Computed values

With r2SCAN, we obtain for F4K2Pd in C2/m, No. 12 a rms displacement along one axis at 0 K (K) of 0.061 Å, a rms displacement along one axis at 0 K (Pd) of 0.042 Å and a rms displacement along one axis at 0 K (F) of 0.070 Å. With r2SCAN, we obtain for the (100) face of L21 AlNi2Sc (top layer half a layer of Ni, then ScAl) a tensile surface stress averaged over directions of 1.4 N/m.